First-principles data

Hg7STe6 [I-4m2, no. 119] by r2SCAN meta-GGA => volume of the conventional unit cell 955.3 Å³, number of atoms in the cell 28
TaNbC2 [P-6m2, no. 187] by optB88-vdW => volume of the conventional unit cell 45.12 Å³, number of formula units Z 1